Calculated properties

With r²SCAN+U+rVV10, we obtain for VBr₃ (P1̄) a me* at 28° from b of 3.0 m0, an electron effective mass along a direction 5° from [001] of 5.3 m0 and an electron effective mass at 29° from the normal to the bc plane of 15 m0.
Calculations on CdSbCl (Ima2) with r²SCAN+rVV10 yield an a-axis electron effective mass of 0.15 m0, an electron effective mass along the c axis of 0.30 m0 and a b-axis electron effective mass of 0.32 m0.
Calculations on RbBiSnS3 (P21/m) with r²SCAN+rVV10 yield a b-axis electron effective mass of 0.22 m0, an electron effective mass along a direction 7° from [001] of 0.45 m0 and an electron effective mass at 7° from the normal to the bc plane of 2.0 m0.
Calculations on C7H9NO6S (P-1) with r²SCAN+rVV10 yield a conduction-band effective mass at 5° from [11̄0] of 1.9 m0 and a conduction-band effective mass at 17° from [110] of 3.2 m0.
With DFT-r2SCAN, we obtain for BaTiTeO₆ (P312) an in-plane (ab) electron effective mass of 0.69 m0 and an electron effective mass along the c axis of 3.8 m0.
Calculations on La₈MgHf₄O₂₀ (Pm) with DFT-r2SCAN yield a b-axis electron effective mass of 1.4 m0.
With DFT-r2SCAN, we obtain for Ba2AuInO4 (P4/mmm) an in-plane (ab) electron effective mass of 0.50 m0 and an electron effective mass along the c axis of 0.49 m0.
Calculations on Ca2NiWO6 (P21/c) with r²SCAN+U yield an effective electron mass at 8° to the ab-plane normal of 2.3 m0, a b-axis electron effective mass of 3.0 m0 and an effective electron mass at 8° to the a direction of 8.8 m0.
With r²SCAN+U, we obtain for Rb₃CeV₂O₈ (P3̄m1) an in-plane (ab) electron effective mass of 1.5 m0 and an electron effective mass along the c axis of 3.2 m0.
With r²SCAN+rVV10, we obtain for TiS2Cl2 (C2/m) a conduction-band effective mass at 4° from [101] of 1.9 m0, a b-axis electron effective mass of 5.6 m0 and a me* along [101̄] of 25 m0.
Calculations on KNaRe2O8 (C2/m) with DFT-r2SCAN yield an effective electron mass at 16° to the a direction of 4.0 m0, an effective electron mass at 16° to the ab-plane normal of 6.7 m0 and a b-axis electron effective mass of 7.5 m0.
Calculations on Eu₂Mn(BO₃)₂ (C2/m) with r²SCAN+U yield a me* (⊥ ab) of 0.64 m0, an a-axis electron effective mass of 0.91 m0 and a b-axis electron effective mass of 1.0 m0.
With DFT-r2SCAN, we obtain for LiCu2BP2O8(OH)2 (P212121) a b-axis electron effective mass of 40 m0.
Calculations on C18H12BrN5O (P-1) with r²SCAN+rVV10 yield a me* at 8° from b of 6.3 m0, an effective electron mass at 2° to the ab-plane normal of 12 m0 and an electron effective mass at 9° from the normal to the bc plane of 21 m0.
With r²SCAN+rVV10, we obtain for LiYPaSe4 (Imma) an a-axis electron effective mass of 0.96 m0, an electron effective mass along the c axis of 1.2 m0 and a b-axis electron effective mass of 1.5 m0.
With r²SCAN+rVV10, we obtain for Rb₂KTlCl₄ (P2/m) a b-axis electron effective mass of 0.50 m0, an effective electron mass at 14° to the ab-plane normal of 0.67 m0 and an effective electron mass at 14° to the a direction of 1.3 m0.